tetragonal silver indium sulfide
functional: PET-OMat-S+D3(BJ) (machine-learned potential)
cell volume: 387.8 Å³
number of atoms in the cell: 16

Ba3Cu2P4 (space group C2/m)
functional: HSE06
volume of the unit cell: 417.4 Å³
number of atoms in the cell: 18

Na<sub>6</sub>ZnSb<sub>2</sub> (space group #12)
functional: PBEsol
cell volume V (Z = 2): 498.4 Å³
volume per atom: 27.69 Å³

ScTaCd<sub>2</sub>As<sub>2</sub> (space group #22)
functional: PET-OMAD-S (machine-learned potential)
unit cell volume: 442.6 Å³
number of formula units Z: 4

TiTaSi<sub>2</sub> (space group #25)
functional: PBE
cell volume V: 61.04 Å³
number of atoms in the cell: 4

CdZnS<sub>2</sub> (space group #160)
functional: Stillinger-Weber (force field)
volume of the conventional unit cell (hexagonal axes): 265.9 Å³
number of formula units Z: 3

BaSrRu2Rh4In8 (space group P2/m)
functional: PBEsol
volume of the unit cell: 342.9 Å³
number of atoms in the cell: 16

ScCo<sub>2</sub>Sn (space group #221)
functional: r2SCAN
remark: doubtful
volume of the conventional unit cell: 242.6 Å³
number of atoms in the cell: 16

Ba5Hf4O13 (space group I4/mmm)
functional: PBEsol
volume of the conventional unit cell (44 atoms): 655.9 Å³
volume per atom: 14.91 Å³

Lu<sub>3</sub>C<sub>2</sub> (space group #164)
functional: r2SCAN
conventional cell volume: 94.86 Å³
number of atoms in the cell: 5

BaYPb (space group #139)
functional: PBEsol
cell volume: 437.4 Å³
number of formula units Z: 4

GdBi<sub>17</sub>Te<sub>17</sub>Se<sub>18</sub>S (space group #1)
functional: r²SCAN+rVV10
volume of the unit cell: 1701 Å³
number of formula units Z: 1
volume per atom: 31.50 Å³

Zr<sub>3</sub>CSb (space group #63)
functional: r2SCAN
unit cell volume (Z = 4): 376.0 Å³

MgZnHg<sub>2</sub>SeTe<sub>3</sub> (space group #38)
functional: PET-OMat-S (machine-learned potential)
volume of the unit cell: 1040 Å³
number of atoms in the cell: 32

BSiAsN<sub>4</sub> (space group #146)
functional: PBEsol
unit-cell volume (hexagonal axes): 275.3 Å³
number of formula units Z: 3

BiMnGeO<sub>5</sub> (space group #55)
functional: r²SCAN+U
cell volume (32 atoms): 380.5 Å³

ErNbAl4 (space group F-43m)
functional: HSE06
conventional cell volume (Z = 4): 421.3 Å³
volume per atom: 17.55 Å³

RuSn (space group #221)
functional: r2SCAN
unit cell volume (2 atoms): 33.02 Å³

GeSiN<sub>2</sub>O (space group #8)
functional: r²SCAN+rVV10
volume of the unit cell: 126.5 Å³
number of formula units Z: 2

CoTi<sub>2</sub>S<sub>4</sub> (space group #12)
functional: r2SCAN
unit cell volume: 217.7 Å³
number of formula units Z: 2

LaGdCu<sub>2</sub>O<sub>4</sub> (space group #164)
functional: r2SCAN
volume of the conventional unit cell: 136.5 Å³
number of formula units Z: 1

GdO(NO<sub>3</sub>) (gadolinium oxynitrate) (space group #39)
functional: r²SCAN+rVV10
cell volume V: 294.5 Å³
number of formula units Z: 4

MgCd3S4 (space group I-42m)
functional: PBEsol
volume of the conventional unit cell: 386.0 Å³
number of formula units Z: 2
volume per atom: 24.13 Å³

LaPdSb (space group #216)
functional: HSE06
unit-cell volume: 315.9 Å³
number of atoms in the cell: 12
volume per atom: 26.32 Å³